DFT results

- As<sub>2</sub>BaSrZn (Cmc2<sub>1</sub>, No. 36): r²SCAN+rVV10 and r²SCAN hole Frohlich coupling 0.753, hole polaron binding 17 meV, hole polaron mass 0.37 m_e, mean longitudinal polar phonon 22 meV
- Ir<sub>2</sub>ScY (Cmmm, No. 65): DFT (r2SCAN) reflectance (450 nm) 29 %, reflectance (550 nm) 51 %, reflectance (633 nm) 66 %, reflectance (650 nm) 68 %
- 3R-tungsten diselenide, electrons: HSE06 with spin–orbit coupling Seebeck coefficient at 900 K (doping 1e+18 per cm³) -684 μV/K, Seebeck coefficient at 900 K (doping 1e+19 per cm³) -488 μV/K, Seebeck coefficient at 900 K (doping 1e+20 per cm³) -298 μV/K, Seebeck coefficient at 900 K (doping 1e+21 per cm³) -152 μV/K
- Mo<sub>2</sub>SnTi (Ama2, No. 40): DFT (r2SCAN) field gradient Vzz (Ti) -1.66 ×10²¹ V/m², field gradient's asymmetry (Ti) 0.03, quadrupole coupling size (Ti) 9.93 MHz, highest NQR line (Ti) 2.13 MHz, field gradient Vzz (Sn) 1.48 ×10²¹ V/m², field gradient's asymmetry (Sn) 0.99